Simulation summary

amorphous indium aluminum gallium tin oxide (Al/(In+Al+Ga+Sn) = 0.16, Ga/(In+Al+Ga+Sn) = 0.11, Sn/(In+Al+Ga+Sn) = 0.07) was studied in r²SCAN+rVV10 (remark: a learned potential made the glass), where its density d equals 6.09 g/cm³.